r2SCAN run on Fe₂Co₅AlB₂ (P4/mbm) finished: volume magnetization μ_0M = 1.22 T, spin polarization at the Fermi level = 32 %
r2SCAN run on HfTi₂Mn (Immm) finished: bulk elastic modulus = 140 GPa
r2SCANh run on Mn₅Si₃O₁₂ garnet finished: isotropic modulus of rigidity = 60.2 GPa, Young's modulus of a randomly oriented polycrystal = 160 GPa, polycrystalline Poisson's ratio ν = 0.331
optB88-vdW run on Ti₂SbBi (R-3m) (remark: doubtful: it includes the strain energy of another functional's geometry) finished: formation energy = -0.18 eV/atom
PBEsol run on NaGaAs (C2/m) finished: lowest optical-branch frequency at the BZ center (negative for an imaginary mode) = 77.10 1/cm
PBEsol run on ScGe₂ (C2/c), Si_Ge center (site 2 of 3), sublattice concentration 1/32 finished: electronic density of states near the Fermi level (within about 0.4 eV) = 0.399 states/eV per atom
r2SCAN run on amorphous InGaZnO4, Ce on In's site, mean over sites, Fermi level at the valence band's top, against fcc Ce and tetragonal In (remark: the same calculation in HSE06 failed its lab check; a learned potential made the glass; a lower structure may be missing) finished: formation energy E^f[X^q] at q = 0 = -4.36 eV
r2SCAN+U run on K₃LiNiO₄ (C2/c) finished: shortest Ni–O bond length = 1.80 Å, shortest Li–O bond length = 1.88 Å, shortest K–O bond length = 2.65 Å
r2SCAN run on ZrCo2Pt (P4/mmm) finished: volume magnetization μ_0M = 0.37 T, spin polarization at the Fermi level = -88 %
PBEsol+DMFT run on NiNbO₄ (I4₁md) finished: largest long-lived d-shell local moment in the paramagnetic state = 0.855 μB, max. d-shell μ_inst = 1.383 μB
r2SCAN + SOC run on Cs₄Mn₂PdF₁₂ (I4₁/amd) finished: magnetocrystalline anisotropy constant = -0.16 MJ/m³
r2SCAN run on MnAu₇ (I4/mmm) finished: local magnetic moment on Mn = 4.35 μB